Compound	Space group	Method	C_abs/V of a small sphere in water (400–700 nm) [μm²/μm³]	C_abs/V of a small sphere in water (700–1350 nm) [μm²/μm³]
C4NTi4W	R-3m	r²SCAN	13	9.7
BiHg3Li4	I4/mmm	r²SCAN	13	3.0
ScY2Zn6	P6/mmm	r²SCAN	27	6.4
Fe2NiAl	Immm	r²SCAN	20	5.4
AgNi2PdSc4	R-3m	r²SCAN	24	9.7
LiB	P63/mmc	r²SCAN	13	11
Ag2Au9Ba	R-3m	r²SCAN	26	5.2
CuRu2Zn	P4mm	r²SCAN	7.3	2.6